crystal & symmetry & system & functional & coefficient of the T-linear term in the electronic heat capacity [mJ/(mol K²)] & experiment \\
\hline
tetragonal TaRh2Zn & I4/mmm, tetragonal & - & PBEsol+DMFT & 2.880 & - \\
rhombohedral NbW2Mo3Co7 & R3m, rhombohedral & - & PBEsol+DMFT & 54.99 & - \\
rhombohedral Mo & R-3m, rhombohedral & - & PBEsol+DMFT & 3.305 & Mo (Im-3m): Sommerfeld coefficient 1.83 mJ/(mol K²) \\
hexagonal SnSiNi6Ge4 & P6/mmm, hexagonal & - & PBEsol+DMFT & 15.83 & - \\
VGeSb & - & slab cut parallel to the (100) plane, ca. 7 Å thick, in the ordered crystal's own setting, outermost V sites occupied by Ti & PBEsol+DMFT & 5.478 & - \\
NaRuO3 & R-3m & - & PBEsol+DMFT & 9.495 & - \\
tetragonal Ti2Au & I4/mcm, tetragonal & - & PBEsol+DMFT & 13.449 & - \\
LuCu6S8 & Fm-3m & - & PBEsol+DMFT & 8.92 & - \\
LiPt4PdSb & P4/mmm & - & PBEsol+DMFT & 9.961 & - \\
YFeIrSi2 & I-4m2 & -1% biaxial strain in the (001) plane & PBEsol+DMFT & 6.445 & - \\
monoclinic Co4PdMn & Cm, monoclinic & - & PBEsol+DMFT & 68.46 & - \\
Pd2RhAl3 & P-3m1 & - & PBEsol+DMFT & 6.336 & - \\
(001)-oriented tetragonal NbNi2 surface & I4/mmm, tetragonal & film thickness 3.9 Å & PBEsol+DMFT & 11.499 & - \\
tetragonal Ta4Mo & I4/m, tetragonal & - & PBEsol+DMFT & 13.095 & - \\
tetragonal W2Ta3Ni & P4/mmm, tetragonal & +6.75% [001]/[100] shear strain & PBEsol+DMFT & 13.344 & - \\
cubic Ta2WRh & Fm-3m, cubic & - & PBEsol+DMFT & 8.944 & - \\
cubic ZrIrCoZn & F-43m, cubic & - & PBEsol+DMFT & 2.204 & - \\
ScRuGa & Imma & - & PBEsol+DMFT & 5.211 & - \\
orthorhombic Ta2AlCo5 & C222, orthorhombic & - & PBEsol+DMFT & 40.608 & - \\
NbNi2Al & P63/mmc & - & PBEsol+DMFT & 9.300 & NbNi2Al (Heusler, Fm-3m): Sommerfeld coefficient 10.948 mJ/(mol K²) \\
V2TiZr2N5 & R3m & -1.5% uniaxial strain along [0001] & PBEsol+DMFT & 42.52 & - \\
tetragonal PrNiSi & P4/nmm, tetragonal & - & PBEsol+DMFT & 7.101 & - \\
trigonal TiRe2S4Se2 & P3m1, trigonal & at 1 GPa & PBEsol+DMFT & 14.229 & - \\
Ni5In2Sn & Cmmm & - & PBEsol+DMFT & 13.984 & - \\